Simulation summary

compound & method & relative energy (fluorite-type polymorph taken as zero) [meV per atom] \\
\hline
tetragonal HfO2 & DFT-r2SCAN & -33.41 \\